{"formula": "Pd9FeSc2", "sg": "P4/mmm", "xc": "r2SCAN", "field gradient Vzz (Sc) [×10²¹ V/m²]": 0.01, "field gradient Vzz (Fe) [×10²¹ V/m²]": -0.54, "field gradient's asymmetry (Fe)": 0.00}